DFT results

## NaZn<sub>2</sub>AlS<sub>4</sub> (No. 121)
DFT-r2SCAN results
remark: doubtful
harmonic average of the effective mass of holes over crystal directions: 0.603 m₀

## GaBPAs (No. 25)
SCAN results
harmonic average of the effective mass of holes over crystal directions: 0.219 m₀